Compound	Symmetry	Functional	Nearest-neighbour bond length d(Zr–Co) [Å]	Nearest-neighbour bond length d(Zr–Zn) [Å]
Zr6Co2Zn	Immm	r2SCAN	2.49	2.79